Calculated properties

According to GGA-PBEsol, Ni₂Pt₂SiGe₃ (Pm) has a unit cell volume of 115.1 Å³, a number of formula units Z of 1 and a volume per atom of 14.38 Å³. At the r2SCAN+rVV10 level, Ba2PdS2F2 (Cmcm) shows a unit cell volume (Z = 4) of 635.3 Å³ and a volume per atom of 22.69 Å³. At the DFT-LDA level, Al₇CaSr₂ (P4̄m2) shows a unit cell volume of 232.2 Å³ and a number of atoms in the cell of 10. At the r2SCAN meta-GGA level, Ru2Rh2BeSi2 (Pnma) shows a unit cell volume (28 atoms) of 342.4 Å³. According to DFT-LDA, BiCsSeTe (Pmm2) has a unit cell volume (Z = 1) of 187.3 Å³ and a volume per atom of 46.83 Å³. At the GGA-PBEsol level, Al₄GaTi₂Ge (C2/m) shows a unit cell volume (16 atoms) of 246.4 Å³. According to GGA-PBEsol, Hg₂SrCO (P3m1) has a unit cell volume of 92.88 Å³ and a number of formula units Z of 1. According to r2SCAN meta-GGA, sodium zinc antimonide (NaZnSb) (P4/nmm) has a unit cell volume of 145.4 Å³ and a number of atoms in the cell of 6. At the r2SCAN meta-GGA level, RhIrBa₂Sb₂F₂ (P4̄m2) shows a unit cell volume (Z = 1) of 182.4 Å³. According to MACE-MPA-0 (machine-learned potential), Bi₃Cs₃S₃TeSe₂ (Cm) has a unit cell volume of 829.1 Å³, a number of atoms in the cell of 24 and a volume per atom of 34.55 Å³. According to PET-OMAD-S (machine-learned potential), CuScY (P4/nmm) has a unit cell volume of 131.2 Å³, a number of atoms in the cell of 6 and a volume per atom of 21.87 Å³. According to bond-order (force field), ZnCd₂Te₃ (I4̄m2) has a unit cell volume (12 atoms) of 380.7 Å³ and a volume per atom of 31.72 Å³. According to r2SCAN+U, Ni₄CaO₈ (P2₁/m) has a unit cell volume of 265.5 Å³, a number of formula units Z of 2 and a volume per atom of 10.21 Å³. According to MACE-MPA-0 (machine-learned potential), TaY₂LaO₇ (Cmcm) has a unit cell volume (Z = 4) of 618.3 Å³. According to r2SCAN meta-GGA, Ti₃HfGe₂ (Fmm2) has a unit cell volume of 407.0 Å³, a number of formula units Z of 4 and a volume per atom of 16.96 Å³. According to r2SCANh, C14 Fe₂Sc has a unit cell volume of 182.6 Å³, a number of atoms in the cell of 12 and a volume per atom of 15.22 Å³. According to GGA-PBEsol, Ta8Nb2CrMo (I4/mmm) has a unit cell volume of 405.9 Å³ and a number of formula units Z of 2. According to r2SCAN meta-GGA, antifluorite disodium telluride has a unit cell volume (12 atoms) of 386.3 Å³. At the r2SCAN meta-GGA level, Lu2NAs (R-3m) shows a unit cell volume (hexagonal axes, Z = 3) of 212.1 Å³. According to r2SCAN meta-GGA, MgCaTe₂ (P4̄2₁m) has a unit cell volume (8 atoms) of 257.8 Å³. According to GGA-PBEsol, HgSnSeTe (R3m) has a unit cell volume (hexagonal axes, Z = 3) of 317.8 Å³. According to r2SCAN meta-GGA, Pb₂SeTe (R3̄m) has a unit cell volume (hexagonal axes) of 385.0 Å³ and a number of formula units Z of 3. According to PET-MAD-S 1.6 (machine-learned potential), Al₂In₃P₅ (Imm2) has a unit cell volume of 469.8 Å³ and a number of formula units Z of 2. According to GGA-PBEsol, Al₂Cu₂PtRhTi₂ (P4̄m2) has a unit cell volume (8 atoms) of 111.0 Å³. According to PET-OMat-S (machine-learned potential), Al₂CuCo₂ (R3m) has a unit cell volume (hexagonal axes) of 192.4 Å³ and a number of formula units Z of 3. At the r2SCAN+rVV10 level, AgYTe₂ (P4̄2₁m) shows a unit cell volume of 235.0 Å³, a number of formula units Z of 2 and a volume per atom of 29.38 Å³. According to DFT-LDA, Ga₃As₂Sb (P3m1) has a unit cell volume of 144.5 Å³ and a number of atoms in the cell of 6. At the r2SCAN+U+rVV10 level, Ag2CrCl6 (P-1) shows a unit cell volume (Z = 1) of 204.8 Å³. According to r2SCAN meta-GGA, CuSrF₅ (C2/c) has a unit cell volume of 427.3 Å³ and a number of atoms in the cell of 28. According to GGA-PBEsol, potassium chromium disulfide (KCrS₂) (R3̄m) has a unit cell volume (hexagonal axes, 12 atoms) of 236.1 Å³. According to vdW-DF-cx, AlB₂N₃ (Cm) has a unit cell volume of 104.5 Å³, a number of atoms in the cell of 12 and a volume per atom of 8.707 Å³. According to r2SCAN meta-GGA, Ta₂Zn₃O₈ (C2/c) has a unit cell volume of 636.5 Å³, a number of formula units Z of 4 and a volume per atom of 12.24 Å³.